We ran r²SCAN on ScNbO4 (P-1) and found that its magnetic moment is 0.00 μB/formula unit. We ran HSE06 on In4GeSiS4 (P21/m) and found that its total spin moment is 0.00 μB/formula unit. We ran PBEsol on Sc2InAl3Cu3O12 (Cm) (remark: another spin order may be lower) and found that its net moment is 2.77 μB/formula unit. When KYTe4 (P4/nbm) is calculated with r2SCAN+rVV10, the total spin moment is 0.00 μB per formula unit. We ran BEEF-vdW on UCuSb2 (P4/nmm) (remark: another spin order may be lower) and found that its magnetic moment per formula unit is 2.46 μB. We ran r2SCAN+rVV10 on Cu2ZrSeI4 (I4) and found that its magnetic moment is 0.00 μB per formula unit. We ran HSE06 on Al5CoPd3Pt (Pmm2) (remark: another spin order may be lower) and found that its net moment is 1.50 μB/formula unit. We ran HSEsol on Ba2RuSnO6 (P4/mmm) (remark: doubtful; another spin order may be lower) and found that its net magnetic moment is 2.0 μB/formula unit. We ran r²SCAN on Cr5Mo4Fe (P4/mmm) (remark: doubtful; another spin order may be lower) and found that its magnetic moment is 4.16 μB/formula unit. When WV2O6 (P42/mnm) is calculated with SOGGA (remark: other calculations of this phase find no net moment), the magnetic moment is 4.00 μB/formula unit. We ran HSE06 on BaCaTi2O6 (Amm2) and found that its total spin moment is 0.00 μB per formula unit. We ran HSE06+D3 on Ba2BiFeS5 (Pnma) (remark: in its own antiferromagnetic order) and found that its magnetic moment is 0.00 μB per formula unit. When Na2ZnNCl (P4/mmm) is calculated with r2SCAN+rVV10, the total magnetic moment is 0.00 μB per formula unit. We ran PBE+U on Gd2PbSe4 (I-42d) and found that its magnetic moment is 0.00 μB per formula unit. When orthorhombic CsSnBr3 is calculated with HSE06+D3, the total magnetic moment is 0.00 μB per formula unit. When FeCo9 (P-6m2) is calculated with PBEsol (remark: another spin order may be lower), the total spin moment is 16.70 μB/formula unit.